First-principles data

crystal  space group  theory  result
CoFeBeSi  F-43m  PBEsol  unit cell volume (16 atoms) 150.1 Å³
CdCu24Sr7O32  Cmmm  r2SCAN+U  conventional cell volume 1676 Å³; number of formula units Z 2; volume per atom 13.09 Å³